Calculated properties

Tl$_{3}$AsS$_{4}$ (I-43m, No. 217)
functional: DFT (PBE)
total magnetization: 0.00 μB per formula unit

Zn3Mo2N4 (P63mc)
functional: DFT (r2SCAN)
total magnetization: 0.00 μB per formula unit

KFeO$_{3}$ (Pm-3m, No. 221)
functional: DFT (r2SCAN)
total magnetization: 4.4 μB per formula unit

MnCu$_{4}$S$_{5}$ (I-4, No. 82)
functional: DFT (PBEsol)
remark: doubtful: the smearing may have much effect on the result; other calculations of this phase find no net moment
total magnetization: 1.03 μB per formula unit

Nd3Se4 (I-43d)
functional: r2SCAN+rVV10
remark: 4f moments left out
total magnetization: 0.00 μB per formula unit

Sc$_{6}$Ta$_{3}$C$_{8}$Br (P-31m, No. 162)
functional: DFT (r2SCAN)
total magnetization: 0.00 μB per formula unit

K$_{2}$LiPuCl$_{5}$ (Cmc2$_{1}$, No. 36)
functional: r2SCAN+U
total magnetization: 6.00 μB per formula unit

FeTe (Cmcm)
functional: DFT (PBEsol)
remark: not the ground state
total magnetization: 0.00 μB per formula unit

YReFe$_{4}$ (F-43m, No. 216)
functional: DFT (PBEsol)
remark: another spin order may be lower
total magnetization: 7.39 μB per formula unit

K$_{2}$Fe$_{7}$O$_{11}$ (P1, No. 1)
functional: r2SCAN+U
total magnetization: 4.0 μB per formula unit

ThZrBi (P4/nmm)
functional: r2SCAN+rVV10
total magnetization: 0.00 μB per formula unit

MgGa$_{2}$P$_{4}$ (I-42m, No. 121)
functional: r2SCAN+rVV10
total magnetization: 0.00 μB per formula unit

CrRh$_{6}$Pd (P4/mmm, No. 123)
functional: TASK
remark: doubtful
total magnetization: 0.14 μB per formula unit

Ti3O5 (C2/m)
functional: DFT (PBE)
total magnetization: 0.00 μB per formula unit

VCr$_{2}$Co$_{6}$Al$_{3}$ (Immm, No. 71)
functional: DFT (r2SCAN)
remark: another spin order may be lower
total magnetization: 8.00 μB per formula unit

GdIrCu (Imma, No. 74)
functional: r2SCAN+rVV10
remark: the magnetic order is undecided
total magnetization: 7.1 μB per formula unit

In$_{2}$WO$_{3}$ (P2$_{1}$/c, No. 14)
functional: DFT (r2SCAN)
total magnetization: 0.00 μB per formula unit

CaHf$_{2}$SiO$_{7}$ (Cmcm, No. 63)
functional: DFT (r2SCAN)
total magnetization: 0.00 μB per formula unit

AgVO$_{2}$F$_{2}$ (P2$_{1}$/m, No. 11)
functional: PBE+U
total magnetization: 0.00 μB per formula unit

RuRhCo$_{2}$ (P3m1, No. 156)
functional: PW91
remark: another spin order may be lower
total magnetization: 2.99 μB per formula unit

Fe$_{3}$Zn (P4/mmm, No. 123)
functional: DFT (r2SCAN)
total magnetization: 7.79 μB per formula unit

Ba2LuH3O2 (Cccm)
functional: DFT (r2SCAN)
total magnetization: 0.00 μB per formula unit

CoNi$_{2}$Pd$_{2}$Cu$_{3}$ (P4mm, No. 99)
functional: PBEsol+SOC
remark: another spin order may be lower
total magnetization: 3.15 μB per formula unit

CoMn (P-3m1, No. 164)
functional: PW91
remark: doubtful; another spin order may be lower
total magnetization: 0.57 μB per formula unit

KLaSiS$_{4}$ (P2$_{1}$, No. 4)
functional: HSEsol
total magnetization: 0.00 μB per formula unit

Mg$_{8}$Hg$_{3}$RhS$_{12}$ (P1, No. 1)
functional: DFT (r2SCAN)
total magnetization: 0.00 μB per formula unit

Ni$_{2}$ZrSi (P6$_{3}$/mmc, No. 194)
functional: DFT (r2SCAN)
remark: the magnetic order is undecided
total magnetization: 0.2 μB per formula unit

La$_{7}$O$_{8}$Te$_{2}$ (I4mm, No. 107)
functional: r2SCAN+D4
remark: the magnetic order is undecided
total magnetization: 0.72 μB per formula unit

SrCaInN (Pmmn, No. 59)
functional: r2SCAN+rVV10
total magnetization: 0.00 μB per formula unit

AuCrTe$_{2}$ (Cm, No. 8)
functional: N12
remark: not the ground state
total magnetization: 0.00 μB per formula unit

Sc$_{3}$Ti (P6$_{3}$/mmc, No. 194)
functional: DFT (r2SCAN)
total magnetization: 0.00 μB per formula unit

Zr$_{4}$C$_{3}$N (Pm-3m, No. 221)
functional: DFT (r2SCAN)
total magnetization: 0.00 μB per formula unit